{"compound": "BiFeO(AsO4)", "space_group": "P-1", "method": "r2SCAN+U", "Curie Weiss temperature [K]": -13}
{"compound": "Ba2SrCa6", "space_group": "C2/m, monoclinic", "method": "DFT-r2SCAN", "plasma frequency [eV]": 1.69, "rms Fermi velocity [×10⁵ m/s]": 2.66, "resistivity times mean free path [×10⁻¹⁶ Ω m²]": 50.2, "lowest plasma frequency [eV]": 1.49, "highest plasma frequency [eV]": 1.84, "resistivity times mean free path along best axis [×10⁻¹⁶ Ω m²]": 37.9}
{"compound": "Cu3AsS4", "space_group": "I-42m, tetragonal", "method": "DFT-r2SCAN", "remark": "without LO-TO splitting", "top optical phonon [cm-1]": 331}
{"compound": "VNi4Al3", "space_group": "P4/mmm, tetragonal", "method": "DFT-r2SCAN", "resistivity times mean free path along worst axis [×10⁻¹⁶ Ω m²]": 14.2}
{"compound": "Al6C3N2", "space_group": "R-3m, rhombohedral", "system": "W_{Al} center (next to 1 N), 1 out of 24", "method": "CAM-B3LYP", "remark": "doubtful: the step to a band edge, which was taken from another method's bands, may not hold here", "calculated gap between filled and empty levels [eV]": 0.000}
{"compound": "CuMg31O32", "space_group": "P4/mmm, tetragonal", "method": "r2SCAN+U", "energy above hull [meV/atom]": 7, "density [g/cm³]": 3.71}
{"compound": "InSbS4", "space_group": "P2/m, monoclinic", "system": "holes", "method": "r2SCAN+SOC", "remark": "The undoped crystal's own electrons and holes change the coefficient by 10 μV/K or more up to 10¹⁸ per cm³ at 600 K and up to 10¹⁹ at 900 K, and the second set's often at heavier doping and lower temperature too. Those values, of which some even have their sign reversed, hang on the gap, and on giving electrons and holes the same relaxation time. r2SCAN usually makes a gap too narrow. HSE06 gives these bands a gap of 1.13 eV", "highest power factor over relaxation time (300 K) [×10¹⁰ W/(m K² s)]": 8.4, "highest power factor over relaxation time (600 K) [×10¹⁰ W/(m K² s)]": 21, "highest power factor over relaxation time (900 K) [×10¹⁰ W/(m K² s)]": 42}
{"compound": "Ti4O5", "space_group": "I4/m, tetragonal", "system": "+2% isotropic strain within the (100) plane", "method": "DFT-HSE06", "volume [Å³/atom]": 10}
{"compound": "Na2PbI4", "space_group": "Cmmm, orthorhombic", "system": "V_{Pb} center", "method": "DFT-HSE06", "transition level above valence band (+2/+1) [eV]": 0.04, "transition level below conduction band (+2/+1) [eV]": 3.52}
{"compound": "MgTa2S4", "space_group": "Imm2", "method": "DFT-r2SCAN", "nearest neighbours (Ta–S) [Å]": 2.47, "nearest neighbours (Mg–S) [Å]": 2.56}
{"compound": "CaHg(O2)2", "space_group": "P21/c, monoclinic", "method": "r2SCAN with independent particles and G0W0's gap, at 589 nm", "birefringence at 589 nm, if that lies below the direct gap": 0.037, "refractive index at 589 nm, if that lies below the direct gap": 2.10}
{"compound": "PbSiP2", "space_group": "I-42d, tetragonal", "method": "HSE06+D3", "volume [Å³/atom]": 21}
{"compound": "non-crystalline In–Ga–Zn–O (14.3 at.% In, 14.3 at.% Ga, 14.3 at.% Zn and 57.1 at.% O)", "system": "phosphorus-on-oxygen substitution, ⟨…⟩ over sites", "method": "DFT-r2SCAN", "remark": "the same calculation in HSE06 failed its lab check; a learned potential made the glass", "transition level above valence band (+1/0) [eV]": 2.26, "transition level above valence band (0/-1) [eV]": 1.12, "transition level above valence band (+1/-1) [eV]": 1.69}
{"compound": "Pm-3m AuZn(110) on F-43m YNiBi(110)", "method": "r2SCAN+rVV10", "remark": "this method failed a lab check: work of separation", "work of separation [J/m²]": 2.12}
{"compound": "BaSi4O9", "space_group": "P321, trigonal", "system": "O_{i} center, in the growth environment that most promotes this defect", "method": "r2SCAN with HSE06 band edges", "formation energy with Fermi level at valence band top (charge +2) [eV]": 1.12, "formation energy with Fermi level at valence band top (charge +1) [eV]": 2.46, "formation energy with Fermi level at valence band top (charge 0) [eV]": 3.18, "formation energy with Fermi level at valence band top (charge -1) [eV]": 6.51, "formation energy with Fermi level at valence band top (charge -2) [eV]": 11.30}
{"compound": "FeO", "space_group": "C2/m", "method": "r2SCAN+U", "bulk modulus [GPa]": 159, "experiment": "FeO (NaCl type, Fm-3m): bulk modulus = 153 GPa"}
{"compound": "Ti5NbIr6", "space_group": "Immm", "method": "BLYP", "energy of formation [eV/atom]": -0.9}
{"compound": "Ba2CaB2N4", "space_group": "P21/c, monoclinic", "method": "r2SCAN+rVV10", "net moment [μB/atom]": 0.0}
{"compound": "K2UBr4F2", "space_group": "C2/m, monoclinic", "method": "DFT-HSE06", "sizes of the largest moments within atomic spheres (U) [μB]": 1.59}
{"compound": "LaNi2In", "space_group": "Pmma, orthorhombic", "method": "DFT-r2SCAN", "elastic constant (C11) [GPa]": 143, "elastic constant (C12) [GPa]": 62.3, "elastic constant (C13) [GPa]": 34.0, "elastic constant (C22) [GPa]": 141, "elastic constant (C23) [GPa]": 66.8, "elastic constant (C33) [GPa]": 131}
{"compound": "cubic BaZrO3", "space_group": "Pm-3m", "system": "(210) surface, ending in half a plane of BaO over ZrO2", "method": "DFT-r2SCAN", "tensile surface stress averaged over directions [N/m]": 0.9}
{"compound": "InGaCl6", "system": "sheet", "method": "PET-OMat-S (machine-learned potential)", "mean in-plane Young's modulus of the sheet [N/m]": 21.46}
{"compound": "CsCo2PuCl8", "space_group": "R32, rhombohedral", "method": "r2SCAN+U+rVV10", "nearest neighbours (Co–Cl) [Å]": 2.20, "nearest neighbours (Pu–Cl) [Å]": 2.74, "nearest neighbours (Cs–Cl) [Å]": 3.66}
{"compound": "BaSr3Bi2O", "space_group": "I4mm", "method": "DFT-HSE06", "calculated band gap [eV]": 1.2}